Simulation summary

[DFT-r2SCAN] Ag3Au8Zn2 (#65): N(E_F) = 0.23 per eV per atom
[DFT-r2SCAN] BaRh2IrGa4 (#166): N(E_F) = 0.41 per eV per atom
[DFT-r2SCAN] SrCaAg4 (#44): N(E_F) = 0.36 per eV per atom
[DFT-r2SCAN] TiZn2Si (#123): N(E_F) = 0.26 per eV per atom
[DFT-r2SCAN] SmNi2B2 (#15): N(E_F) = 0.44 per eV per atom
[DFT-r2SCAN] Ga2Ti5N3 (#166): N(E_F) = 0.56 per eV per atom
[DFT-r2SCAN] CaLa3Al8 (#156): N(E_F) = 0.55 per eV per atom
[DFT-r2SCAN] SrMg3Pd (P21/m): N(E_F) = 0.45 per eV per atom
[DFT-r2SCAN] Hf4Rh3Zn (#139): N(E_F) = 0.57 per eV per atom
[DFT-r2SCAN] Ca3Ag4Al7 (C2/m): N(E_F) = 0.36 per eV per atom
[DFT-r2SCAN] Sc2Bi (#129): N(E_F) = 0.64 per eV per atom
[DFT-r2SCAN] MgZn11Al (#12): N(E_F) = 0.25 per eV per atom
[DFT-r2SCAN] La2NiPdZn4 (#38): N(E_F) = 0.44 per eV per atom
[DFT-r2SCAN] La2IrCu (#11): N(E_F) = 0.74 per eV per atom
[DFT-r2SCAN] LaY2S4 (#63): N(E_F) = 0.24 per eV per atom
[DFT-r2SCAN] W4Mo4Cr (Fmmm): N(E_F) = 0.47 per eV per atom
[r2SCAN+rVV10] Y5Te7 (C2/m): N(E_F) = 0.23 per eV per atom
[DFT-r2SCAN] VPd2Pt9 (#123): N(E_F) = 1.28 per eV per atom
[DFT-r2SCAN] Ni2HfAl (#194): N(E_F) = 0.61 per eV per atom
[DFT-r2SCAN] FeCo2Ni (#123): N(E_F) = 0.71 per eV per atom
[DFT-r2SCAN] LaPtSi2 (#63): N(E_F) = 0.33 per eV per atom
[DFT-r2SCAN] Sr2Ag3InAl4 (P-4m2): N(E_F) = 0.43 per eV per atom
[DFT-r2SCAN] ZrIrGe2 (#71): N(E_F) = 0.32 per eV per atom
[DFT-r2SCAN] Mn (#161): N(E_F) = 0.55 per eV per atom
[DFT-r2SCAN] Ca2Cu2Al3 (C2/m): N(E_F) = 0.40 per eV per atom
[DFT-r2SCAN] SrHfP2 (#160): N(E_F) = 0.11 per eV per atom
[DFT-r2SCAN] Y5Co (C2/m): N(E_F) = 0.68 per eV per atom
[DFT-r2SCAN] TiFe4Al8 (I4/mmm): N(E_F) = 0.40 per eV per atom
[DFT-r2SCAN] V6SnAs (#200): N(E_F) = 0.79 per eV per atom
[DFT-r2SCAN] Ca2Rh5B4 (#69): N(E_F) = 0.38 per eV per atom
[DFT-r2SCAN] Ti2SnC MAX phase (P63/mmc): N(E_F) = 0.43 per eV per atom
[DFT-r2SCAN] SrCr2P2 (#139): N(E_F) = 0.45 per eV per atom